Crystal & Space group & Theory & Result \\
\hline
MgCrCl6 & R-3 & HSE & unit cell volume (hexagonal axes) 519.8 Å³; number of atoms in the cell 24 \\
Li$_2$Ga$_2$S$_3$Te & C2 & vdW-DF3-opt2 & unit cell volume 352.6 Å³; number of formula units Z 2 \\
BaCaAu$_2$As$_2$ & C2/m & r²SCAN & unit cell volume (12 atoms) 297.1 Å³ \\
NaBC7 & Pm & r²SCAN & unit cell volume (27 atoms) 303.2 Å³; volume per atom 11.23 Å³ \\
tetragonal NbVGe2Sb2 & #99 & PET-OMat-S (machine-learned potential) & unit cell volume (6 atoms) 110.8 Å³ \\
MgGa$_2$Te$_4$ & P$\bar{4}$2m & PET-OMat-S (machine-learned potential) & unit cell volume 233.1 Å³; number of formula units Z 1 \\
Na$_3$ScO$_3$ & Pm$\bar{3}$m & PET-OMAD-S (machine-learned potential) & unit cell volume 88.82 Å³; number of formula units Z 1 \\
vacancy-ordered double perovskite rubidium hexabromotellurate & Fm$\bar{3}$m & r²SCAN & unit cell volume (Z = 4) 1282 Å³; volume per atom 35.61 Å³ \\
YHf$_3$Fe$_8$ & R3m & r²SCAN & unit cell volume (hexagonal axes, 36 atoms) 539.3 Å³ \\
Sc$_3$Hf$_5$N$_8$ & R$\bar{3}$m & GGA-PBEsol & unit cell volume (hexagonal axes) 541.4 Å³; number of atoms in the cell 48 \\
LAO & Imma & SevenNet-0 (machine-learned potential) & unit cell volume (20 atoms) 222.9 Å³ \\
C$_6$H$_{20}$N$_3$O$_8$P & P2$_1$ & r²SCAN+rVV10 & unit cell volume 619.4 Å³; number of atoms in the cell 76; volume per atom 8.150 Å³ \\
Y4CoSi2 & C2/m & r²SCAN & unit cell volume (Z = 4) 660.8 Å³; volume per atom 23.60 Å³ \\
SrMg & Pm$\bar{3}$m & DFT-LDA & unit cell volume 67.08 Å³; number of atoms in the cell 2 \\
Tl$_4$HgZn$_5$Te$_8$ & C2 & r²SCAN & unit cell volume 1085 Å³; number of atoms in the cell 36 \\
PdPtBr$_6$ & R$\bar{3}$ & rev-vdW-DF2 & unit cell volume (hexagonal axes, 24 atoms) 609.8 Å³ \\
Ti$_4$AuGaC$_2$ & P$\bar{6}$m2 & MS2 & unit cell volume (8 atoms) 108.9 Å³ \\
barium zinc oxysulfide & P6$_3$mc & PET-MAD-S 1.6 (machine-learned potential) & unit cell volume 171.1 Å³; number of atoms in the cell 8 \\
β-W-type Nb$_3$In & - & r²SCAN & unit cell volume 149.4 Å³; number of formula units Z 2 \\
Sc2PSb & P4/mmm & r²SCAN+SOC & unit cell volume (4 atoms) 88.89 Å³ \\
SrMgCuBi2 & P3m1 & GGA-PBEsol & unit cell volume 143.0 Å³; number of formula units Z 1; volume per atom 28.60 Å³ \\
thortveitite-type magnesium pyroarsenate & - & GGA-PBE & unit cell volume (22 atoms) 270.4 Å³ \\
Gd$_2$Cu$_2$GeSn & P$\bar{6}$m2 & r²SCAN & unit cell volume 126.2 Å³; number of formula units Z 1 \\
Sc$_2$Sn$_2$O$_5$ & P4bm & r²SCAN+rVV10 & unit cell volume 1037 Å³; number of formula units Z 8 \\